Calculated properties

Sr3B2S6 in C2/c, #15 was studied in r2SCAN meta-GGA, where its frequency of the strongest IR mode equals 860 1/cm, its IIR of the strongest band equals 975 km/mol, its sum of infrared (IR) band intensities equals 4210 km/mol and its wavenumber of the highest-lying longitudinal polar phonon equals 888 1/cm.
Within r2SCAN+rVV10 and r2SCAN, Ag2ZnSiTe4 in I-42m, #121 is found to have a frequency of the strongest IR mode of 321 1/cm, an IIR of the strongest band of 546 km/mol, a sum of infrared (IR) band intensities of 1210 km/mol and a wavenumber of the highest-lying longitudinal polar phonon of 355 1/cm.
NaCdVO4 in Cmcm, #63 was studied in r2SCAN meta-GGA, where its frequency of the strongest IR mode equals 736 1/cm, its IIR of the strongest band equals 1394 km/mol, its sum of infrared (IR) band intensities equals 4574 km/mol and its wavenumber of the highest-lying longitudinal polar phonon equals 960 1/cm.
Within r2SCAN meta-GGA, gallium selenate (Ga2(SeO4)3) in R-3, #148 is found to have a frequency of the strongest IR mode of 872 1/cm, an IIR of the strongest band of 1976 km/mol, a sum of infrared (IR) band intensities of 9564 km/mol and a wavenumber of the highest-lying longitudinal polar phonon of 1009 1/cm.
Rb4CdCl6 in R-3c, #167 was studied in r2SCAN+rVV10 and r2SCAN, where its frequency of the strongest IR mode equals 148 1/cm, its IIR of the strongest band equals 328 km/mol, its sum of infrared (IR) band intensities equals 1039 km/mol and its wavenumber of the highest-lying longitudinal polar phonon equals 212 1/cm.
Within r2SCAN+U and HSE06, CaLaFeCrO6 in Pc is found to have a frequency of the strongest IR mode of 224 1/cm, an IIR of the strongest band of 1438 km/mol, a sum of infrared (IR) band intensities of 14620 km/mol and a wavenumber of the highest-lying longitudinal polar phonon of 742 1/cm.
Within r2SCAN+U and HSE06, PdVO4 in I41md, #109 is found to have a frequency of the strongest IR mode of 193 1/cm, an IIR of the strongest band of 1354 km/mol, a sum of infrared (IR) band intensities of 7513 km/mol and a wavenumber of the highest-lying longitudinal polar phonon of 735 1/cm.
TiGeTe4 in Cmc21, #36 was studied in r2SCAN+rVV10 and r2SCAN, where its frequency of the strongest IR mode equals 202 1/cm, its IIR of the strongest band equals 340 km/mol, its sum of infrared (IR) band intensities equals 820 km/mol and its wavenumber of the highest-lying longitudinal polar phonon equals 272 1/cm.
Within r2SCAN meta-GGA, KSr4(BO3)3 in Ama2 is found to have a frequency of the strongest IR mode of 1246 1/cm, an IIR of the strongest band of 2809 km/mol, a sum of infrared (IR) band intensities of 11235 km/mol and a wavenumber of the highest-lying longitudinal polar phonon of 1341 1/cm.
Within r2SCAN+U and HSE06, MgFeF4 in Cmmm is found to have a frequency of the strongest IR mode of 351 1/cm, an IIR of the strongest band of 495 km/mol, a sum of infrared (IR) band intensities of 1546 km/mol and a wavenumber of the highest-lying longitudinal polar phonon of 608 1/cm.
Mg2Nb2O7 in C2/m was studied in r2SCAN meta-GGA, where its frequency of the strongest IR mode equals 739 1/cm, its IIR of the strongest band equals 2491 km/mol, its sum of infrared (IR) band intensities equals 11509 km/mol and its wavenumber of the highest-lying longitudinal polar phonon equals 1011 1/cm.
Within r2SCAN+rVV10 and HSE06, AgMn2InSe4 in I-42m, #121 is found to have a frequency of the strongest IR mode of 225 1/cm, an IIR of the strongest band of 394 km/mol, a sum of infrared (IR) band intensities of 1197 km/mol and a wavenumber of the highest-lying longitudinal polar phonon of 251 1/cm.
Within r2SCAN meta-GGA, Ba2Al6O11 in Pnnm is found to have a frequency of the strongest IR mode of 746 1/cm, an IIR of the strongest band of 973 km/mol, a sum of infrared (IR) band intensities of 13018 km/mol and a wavenumber of the highest-lying longitudinal polar phonon of 936 1/cm.
Within r2SCAN meta-GGA, BaNd2ZnO5 in I4/mcm, #140 is found to have a frequency of the strongest IR mode of 181 1/cm, an IIR of the strongest band of 1637 km/mol, a sum of infrared (IR) band intensities of 6991 km/mol and a wavenumber of the highest-lying longitudinal polar phonon of 657 1/cm.
Ag2FeAlO4 in P-3m1 was studied in r2SCAN+U and PBEsol+U, where its frequency of the strongest IR mode equals 347 1/cm, its IIR of the strongest band equals 1874 km/mol, its sum of infrared (IR) band intensities equals 5747 km/mol and its wavenumber of the highest-lying longitudinal polar phonon equals 768 1/cm.
Within r2SCAN meta-GGA, YSc3O6 in P21/m, #11 is found to have a frequency of the strongest IR mode of 294 1/cm, an IIR of the strongest band of 2357 km/mol, a sum of infrared (IR) band intensities of 10490 km/mol and a wavenumber of the highest-lying longitudinal polar phonon of 718 1/cm.
Ba4SbAsO in Cmcm, #63 was studied in r2SCAN+rVV10 and r2SCAN, where its frequency of the strongest IR mode equals 234 1/cm, its IIR of the strongest band equals 701 km/mol, its sum of infrared (IR) band intensities equals 3287 km/mol and its wavenumber of the highest-lying longitudinal polar phonon equals 278 1/cm.
Within r2SCAN meta-GGA, Dy2TiO5 in Pnma, #62 is found to have a frequency of the strongest IR mode of 340 1/cm, an IIR of the strongest band of 1487 km/mol, a sum of infrared (IR) band intensities of 7937 km/mol and a wavenumber of the highest-lying longitudinal polar phonon of 885 1/cm.
Within r2SCAN meta-GGA, Al4SiC4 in P63mc is found to have a frequency of the strongest IR mode of 476 1/cm, an IIR of the strongest band of 3408 km/mol, a sum of infrared (IR) band intensities of 13571 km/mol and a wavenumber of the highest-lying longitudinal polar phonon of 913 1/cm.
zinc phosphorus trisulfide (Zn2P2S6) in R-3, #148 was studied in r2SCAN+rVV10 and r2SCAN, where its frequency of the strongest IR mode equals 563 1/cm, its IIR of the strongest band equals 2030 km/mol, its sum of infrared (IR) band intensities equals 3464 km/mol and its wavenumber of the highest-lying longitudinal polar phonon equals 598 1/cm.